Simulation summary

Within hybrid DFT (HSE06), Sn3STe2 (Cm) is found to have a volume of the unit cell of 361.4 Å³ and a number of atoms in the cell of 12.